Computed values

We ran DFT (r2SCAN) on a neutral V_In center in rhombohedral Nb₄In₂N₃ (space group No. 166) (In-rich) and found that its formation energy is 1.1 eV.
We ran r2SCAN+U on Ni3(PO4)2 (space group P-1) and found that its 45 component of the elastic stiffness tensor in Voigt notation is -8.5 GPa, its 46 component of the elastic stiffness tensor in Voigt notation is 6.5 GPa and its 56 component of the elastic stiffness tensor in Voigt notation is 2.5 GPa.